According to HSE06, a Ge monovacancy (VGe) in As3Ge3Rb in Pnma (site 4c at 0.41 0.25 0.74) (remark: further charges may be stable) has a charge-state transition level (+2/0) referenced to the VBM of 0.29 eV, a charge-state transition level (+2/0) under the CBM of 0.93 eV, an acceptor ionization energy (0/-1) of 0.79 eV, a charge-state transition level (0/-1) under the CBM of 0.44 eV, a charge-state transition level (-1/-2) referenced to the VBM of 0.84 eV and a charge-state transition level (-1/-2) under the CBM of 0.38 eV.

According to r2SCAN+rVV10 with HSE06 band edges, a S interstitial (S_i) in GaInS3 in Cmc21 has a charge-state transition level (+2/+1) referenced to the VBM of 0.54 eV, a charge-state transition level (+2/+1) under the CBM of 2.23 eV, a charge-state transition level (+1/0) referenced to the VBM of 1.01 eV, a donor ionization energy (+1/0) of 1.76 eV, a charge-state transition level (0/-2) referenced to the VBM of 2.50 eV and a charge-state transition level (0/-2) under the CBM of 0.27 eV.